DFT results

CaCu3Ti4O12 (Im-3), gap: own, wavelength: 248, period: 100, width: 30, height: 150 / r2SCAN+U, with independent particles / optical constant n of the film at a wavelength of 248 nm: 1.99 / extinction coefficient k of the film at 248 nm: 1.56